| Formula | Symmetry | Functional | Result |
|---|---|---|---|
| GaPd2 | Pnma, orthorhombic | optB88-vdW | volume of the unit cell (12 atoms) 180.7 Å³ |
| Mg2SrSi2 | I4/mmm, tetragonal | GGA-PBEsol | unit cell volume (10 atoms) 221.0 Å³ |
| Ni2YO6 | P-31m, trigonal | r²SCAN | volume of the unit cell 97.86 Å³; number of formula units Z 1 |
| Ba2YNbO6 (BYNO) | Fm-3m, cubic | PET-OMat-S (machine-learned potential) | conventional cell volume (Z = 4) 624.4 Å³ |